First-principles data

Crystal	Space group	Method	Result
hexagonal HfCo6P4 (hafnium cobalt phosphide)	P-6m2, hexagonal	r2SCAN meta-GGA	unscreened free-electron (Drude) plasma energy 2.22 eV; smallest eigenvalue of the unscreened plasma frequency tensor 2.00 eV; lowest plasmon energy 22.22 eV; solar absorptance α_s (opaque) 49 %; fraction of daylight transmitted by a 10-nm-thick film 22 %; spectral width of the indefinite-permittivity range 0.00 eV
monoclinic AuSiTe	C2/m, monoclinic	r²SCAN+rVV10	unscreened free-electron (Drude) plasma energy 5.33 eV; smallest eigenvalue of the unscreened plasma frequency tensor 1.96 eV; lowest plasmon energy 16.73 eV; solar absorptance α_s (opaque) 49 %; spectral width of the indefinite-permittivity range 1.02 eV
Hf5Ge3B	P63/mcm	r2SCAN meta-GGA	unscreened free-electron (Drude) plasma energy 2.87 eV; smallest eigenvalue of the unscreened plasma frequency tensor 2.24 eV; lowest plasmon energy 18.81 eV; solar absorptance α_s (opaque) 49 %; fraction of daylight transmitted by a 10-nm-thick film 23 %; spectral width of the indefinite-permittivity range 0.00 eV
orthorhombic Sc2Ni4Zn5 intermetallic	Fmmm, orthorhombic	r2SCAN meta-GGA	unscreened free-electron (Drude) plasma energy 3.54 eV; smallest eigenvalue of the unscreened plasma frequency tensor 2.81 eV; lowest plasmon energy 12.64 eV; solar absorptance α_s (opaque) 40 %; fraction of daylight transmitted by a 10-nm-thick film 26 %; spectral width of the indefinite-permittivity range 0.00 eV
tetragonal CaMnCuC (calcium manganese copper carbide)	P4/nmm, tetragonal	r2SCAN meta-GGA	unscreened free-electron (Drude) plasma energy 3.29 eV; smallest eigenvalue of the unscreened plasma frequency tensor 1.96 eV; lowest plasmon energy 11.44 eV; localised surface plasmon Q factor (−ε_1/ε_2) for 633 nm light 0.21; solar absorptance α_s (opaque) 49 %; fraction of daylight transmitted by a 10-nm-thick film 40 %
hexagonal Zr2RuAl3 intermetallic	P6_3/mmc, hexagonal	r2SCAN meta-GGA	unscreened free-electron (Drude) plasma energy 2.93 eV; smallest eigenvalue of the unscreened plasma frequency tensor 2.14 eV; lowest plasmon energy 17.67 eV; solar absorptance α_s (opaque) 43 %; fraction of daylight transmitted by a 10-nm-thick film 22 %; spectral width of the indefinite-permittivity range 0.00 eV
tetragonal HfRuAl5 intermetallic	P4/mmm, tetragonal	r2SCAN meta-GGA	unscreened free-electron (Drude) plasma energy 5.19 eV; smallest eigenvalue of the unscreened plasma frequency tensor 4.80 eV; lowest plasmon energy 17.21 eV; solar absorptance α_s (opaque) 45 %; fraction of daylight transmitted by a 10-nm-thick film 26 %; spectral width of the indefinite-permittivity range 0.00 eV
monoclinic BaPt3Ge2 (barium platinum germanide)	C2/m, monoclinic	r2SCAN meta-GGA	unscreened free-electron (Drude) plasma energy 3.42 eV; smallest eigenvalue of the unscreened plasma frequency tensor 1.97 eV; lowest plasmon energy 12.69 eV; localised surface plasmon Q factor (−ε_1/ε_2) for 633 nm light 0.36; solar absorptance α_s (opaque) 42 %; fraction of daylight transmitted by a 10-nm-thick film 37 %
rhombohedral Sc4RhCu2Ag intermetallic	R-3m, rhombohedral	r2SCAN meta-GGA	unscreened free-electron (Drude) plasma energy 4.85 eV; smallest eigenvalue of the unscreened plasma frequency tensor 4.65 eV; lowest plasmon energy 12.45 eV; localised surface plasmon Q factor (−ε_1/ε_2) for 633 nm light 0.53; solar absorptance α_s (opaque) 41 %; fraction of daylight transmitted by a 10-nm-thick film 51 %
monoclinic Sc4GeTeSe2	P2/m, monoclinic	r2SCAN meta-GGA	unscreened free-electron (Drude) plasma energy 3.60 eV; smallest eigenvalue of the unscreened plasma frequency tensor 2.83 eV; lowest plasmon energy 17.52 eV; solar absorptance α_s (opaque) 59 %; fraction of daylight transmitted by a 10-nm-thick film 42 %; spectral width of the indefinite-permittivity range 0.17 eV
TaPd5Cu2	I4/mmm	r2SCAN meta-GGA	unscreened free-electron (Drude) plasma energy 3.39 eV; smallest eigenvalue of the unscreened plasma frequency tensor 3.22 eV; lowest plasmon energy 8.92 eV; localised surface plasmon Q factor (−ε_1/ε_2) for 633 nm light 0.01; solar absorptance α_s (opaque) 39 %; fraction of daylight transmitted by a 10-nm-thick film 14 %
monoclinic Y6Te5Se	C2/m, monoclinic	r²SCAN+rVV10	unscreened free-electron (Drude) plasma energy 1.81 eV; smallest eigenvalue of the unscreened plasma frequency tensor 1.63 eV; lowest plasmon energy 15.85 eV; localised surface plasmon Q factor (−ε_1/ε_2) for 633 nm light 0.49; solar absorptance α_s (opaque) 50 %; fraction of daylight transmitted by a 10-nm-thick film 65 %